According to r²SCAN with HSE06 band edges, Be$_{Mg}$ in Be1 Mg1 O2 [No. 33] (under the most favorable growth conditions for the defect) has a formation energy for E$_F$ in the middle of the band gap of 0.29 eV.
At the r²SCAN with HSE06 band edges level, F$_{O}$ in Ba1 O6 Te2 [No. 63] (4c site at fractional coordinates (0, 0.73, 0.25), growth optimized for forming this defect) (remark: further charges may be stable) shows a formation energy for E$_F$ in the middle of the band gap of 0.13 eV.